Simulation summary

At the r2SCAN meta-GGA level, InNb₂S₄ (Imm2, #44) shows a transport spin polarisation P_t (negative for minority spin) of 0.00 %, a minimum plasma frequency over all directions of 0.32 eV, a maximum directional plasma frequency ω_p,max of 2.88 eV, a resistivity × mean free path (ρλ) of 34.9 10⁻¹⁶ Ω m², a resistivity times electron mean free path along the axis where the product is smallest of 21.2 10⁻¹⁶ Ω m² and a square root of the Fermi-surface average of v_F² of 3.47 10⁵ m/s.

According to r2SCAN meta-GGA, Ti₄C₃S (P6₃/mmc, #194) has a transport spin polarisation P_t (negative for minority spin) of 0.00 %, a minimum plasma frequency over all directions of 2.06 eV, a maximum directional plasma frequency ω_p,max of 2.10 eV, a resistivity × mean free path (ρλ) of 38.3 10⁻¹⁶ Ω m², a resistivity times electron mean free path along the axis where the product is smallest of 37.9 10⁻¹⁶ Ω m² and a worst-axis ρλ product of 39.1 10⁻¹⁶ Ω m².

At the r2SCAN meta-GGA level, D019 MoRh₃ shows a transport spin polarisation P_t (negative for minority spin) of 0.00 %, a minimum plasma frequency over all directions of 4.78 eV, a maximum directional plasma frequency ω_p,max of 4.84 eV, a resistivity × mean free path (ρλ) of 9.2 10⁻¹⁶ Ω m², a resistivity times electron mean free path along the axis where the product is smallest of 8.2 10⁻¹⁶ Ω m² and a worst-axis ρλ product of 9.7 10⁻¹⁶ Ω m².

According to r2SCAN+rVV10, YGaH₂ (Cmcm, #63) has a transport spin polarisation P_t (negative for minority spin) of 0.00 %, a square root of the Fermi-surface average of v_F² of 9.87 10⁵ m/s, a minimum plasma frequency over all directions of 3.02 eV, a resistivity × mean free path (ρλ) of 24.9 10⁻¹⁶ Ω m², a resistivity times electron mean free path along the axis where the product is smallest of 14.3 10⁻¹⁶ Ω m² and a worst-axis ρλ product of 49.7 10⁻¹⁶ Ω m².

At the r2SCAN meta-GGA level, Sc₅MgAl₄ (P4/mmm, #123) shows a transport spin polarisation P_t (negative for minority spin) of 0.00 %, a minimum plasma frequency over all directions of 2.29 eV, a maximum directional plasma frequency ω_p,max of 3.32 eV, a resistivity × mean free path (ρλ) of 21.7 10⁻¹⁶ Ω m², a resistivity times electron mean free path along the axis where the product is smallest of 17.4 10⁻¹⁶ Ω m² and a worst-axis ρλ product of 43.5 10⁻¹⁶ Ω m².

At the r2SCAN meta-GGA level, ThFe₂Al₁₀ (Cmcm, #63) shows a transport spin polarisation P_t (negative for minority spin) of 0.00 %, a minimum plasma frequency over all directions of 1.77 eV, a maximum directional plasma frequency ω_p,max of 2.20 eV, a resistivity × mean free path (ρλ) of 44.3 10⁻¹⁶ Ω m², a resistivity times electron mean free path along the axis where the product is smallest of 36.9 10⁻¹⁶ Ω m² and a worst-axis ρλ product of 57.6 10⁻¹⁶ Ω m².

At the r2SCAN meta-GGA level, Zn₃GaAl₄ (R3̄m, #166) shows a transport spin polarisation P_t (negative for minority spin) of 0.00 %, a minimum plasma frequency over all directions of 9.97 eV, a maximum directional plasma frequency ω_p,max of 10.50 eV, a resistivity × mean free path (ρλ) of 6.8 10⁻¹⁶ Ω m², a resistivity times electron mean free path along the axis where the product is smallest of 6.8 10⁻¹⁶ Ω m² and a worst-axis ρλ product of 6.8 10⁻¹⁶ Ω m².

According to r2SCAN meta-GGA, Ti₃B₄ (Immm, #71) has a transport spin polarisation P_t (negative for minority spin) of 0.00 %, a minimum plasma frequency over all directions of 3.19 eV, a maximum directional plasma frequency ω_p,max of 5.16 eV, a resistivity × mean free path (ρλ) of 14.2 10⁻¹⁶ Ω m², a resistivity times electron mean free path along the axis where the product is smallest of 8.6 10⁻¹⁶ Ω m² and a worst-axis ρλ product of 21.5 10⁻¹⁶ Ω m².